First-principles data

Task: estimate the DFT-r2SCAN result for monoclinic InAlNa4I6 (C2/m).
Answer: cell volume V 865.4 Å³ and number of formula units Z 2